Calculated properties

Compound & Symmetry & Case & Method & Result & experiment \\
\hline
BaTi$_{2}$P$_{2}$ & No. 139 & - & r2SCAN & density 4.42 g/cm³; energy above competing phases 89 meV/atom; cohesive energy 4.81 eV/atom; states at Fermi level 0.79 per eV per atom & - \\
HgTe$_{2}$O$_{5}$ & No. 4 & - & r²SCAN+rVV10 & density 7.09 g/cm³; cohesive energy 3.39 eV/atom & - \\
CsCuH2 & C2/c & - & r2SCAN & density 4.23 g/cm³; energy above competing phases -41 meV/atom; cohesive energy 2.52 eV/atom & - \\
argentic fluoride & No. 119 & - & r2SCAN & density 4.83 g/cm³; cohesive energy 2.70 eV/atom & AgF2 (orthorhombic, Pbca): density 5.942 g/cm³ \\
PrAcO$_{2}$Te & No. 63 & - & r2SCAN & density 7.50 g/cm³; energy above competing phases 4 meV/atom & - \\
cubic perovskite potassium trifluoronickelate & - & - & r²SCAN+U & density 3.97 g/cm³; energy above competing phases -23 meV/atom & density 3.99 g/cm³ (perovskite) \\
Li$_{3}$YBr$_{4}$Cl$_{2}$ & No. 5 & - & r²SCAN+rVV10 & density 3.44 g/cm³; energy above competing phases 10 meV/atom; cohesive energy 3.82 eV/atom & - \\
BaCaRh$_{2}$H$_{6}$ & No. 99 & - & r2SCAN & density 5.86 g/cm³; energy above competing phases 22 meV/atom; cohesive energy 3.50 eV/atom; states at Fermi level 0.14 per eV per atom & - \\
Hf4H7 & P-42m & no spin & r2SCAN & density 11.65 g/cm³; cohesive energy 4.33 eV/atom; states at Fermi level 0.238 per eV per atom & - \\
SnBiAsTe & No. 156 & - & r²SCAN+rVV10 & density 6.97 g/cm³; cohesive energy 3.00 eV/atom; states at Fermi level 0.12 per eV per atom & - \\
K1 Mn1 O2 & #122 & - & PBE & density 3.34 g/cm³; energy above competing phases 94 meV/atom; cohesive energy 4.35 eV/atom; states at Fermi level 0.18 per eV per atom & - \\
K$_{2}$NiCoCl$_{6}$ & No. 164 & - & r²SCAN+U+rVV10 & density 2.89 g/cm³; energy above competing phases 15 meV/atom & - \\
Re2PtC & P-6m2 & - & r2SCAN & density 19.22 g/cm³; energy above competing phases 239 meV/atom; cohesive energy 7.04 eV/atom; states at Fermi level 0.66 per eV per atom & - \\
Ca$_{3}$SnS$_{4}$ & No. 31 & - & r2SCAN & density 3.23 g/cm³; energy above competing phases 25 meV/atom; cohesive energy 4.61 eV/atom & - \\
KSrTe$_{4}$ & No. 125 & - & r2SCAN & density 4.74 g/cm³; energy above competing phases 36 meV/atom; cohesive energy 2.97 eV/atom; states at Fermi level 0.22 per eV per atom & - \\
cadmium pyroborate & No. 2 & - & r2SCAN & density 5.14 g/cm³; energy above competing phases -3 meV/atom; cohesive energy 5.25 eV/atom & - \\